rhombohedral AuLuO2 (R-3m, #166) by r²SCAN+rVV10 → mass density 10.77 g cm⁻³, E_compound − E_competing phases 83 meV per atom, atomization energy per atom 5.92 eV/atom
ZrBi (Cmcm) by PBE → mass density 9.76 g cm⁻³, E_compound − E_competing phases -40 meV per atom, atomization energy per atom 4.75 eV/atom, Fermi-level density of states 0.67 per eV per atom
cubic CaCdIn6 (Fm-3m, #225) by r2SCAN → mass density 6.84 g cm⁻³, atomization energy per atom 2.37 eV/atom, Fermi-level density of states 0.46 per eV per atom
cubic LiPt3 (Pm-3m, #221) by PBEsol → mass density 17.56 g cm⁻³, average nearest-neighbor distance ⟨dNN⟩ 2.705 angstrom, unit cell dimension a 3.826 angstrom, mean bond length between the Pt site and its 12 nearest neighbours 2.705 angstrom
ZrP2 (P6/mmm) by r2SCAN → mass density 5.175 g cm⁻³, average nearest-neighbor distance ⟨dNN⟩ 2.541 angstrom, unit cell dimension a 4.083 angstrom, lattice parameter c 3.404 angstrom, mean bond length between the P site and its 3 nearest neighbours 2.357 angstrom [lab value: ZrP2 (Pnma): density = 5.098 g/cm³ (X-ray)]
K3Ti2F9 (Cm) by r²SCAN+U → mass density 2.90 g cm⁻³, E_compound − E_competing phases 68 meV per atom
orthorhombic copper manganite (CuMn2O4) (Imma, #74) by r²SCAN+U → mass density 5.37 g cm⁻³, Fermi-level density of states 0.09 per eV per atom [lab value: CuMn2O4 (Fd-3m): density = 5.01 g/cm³]
tetragonal Cl3CsRbTl (I4/mmm, #139) by r2SCAN → mass density 4.66 g cm⁻³, E_compound − E_competing phases 23 meV per atom, atomization energy per atom 3.10 eV/atom
MgTiSiO5 (C2/c) by r²SCAN+U → mass density 3.34 g cm⁻³
HfV2H4 (I41/a) by r2SCAN → mass density 8.33 g cm⁻³, E_compound − E_competing phases 19 meV per atom, atomization energy per atom 3.93 eV/atom, Fermi-level density of states 0.44 per eV per atom
orthorhombic BeGa2Pd (Cmcm, #63) by r2SCAN → mass density 7.60 g cm⁻³, E_compound − E_competing phases 275 meV per atom, atomization energy per atom 3.49 eV/atom, Fermi-level density of states 0.30 per eV per atom
monoclinic CrNp2O6V (P21/c, #14) by r2SCAN → mass density 9.58 g cm⁻³, E_compound − E_competing phases -1 meV per atom, atomization energy per atom 6.47 eV/atom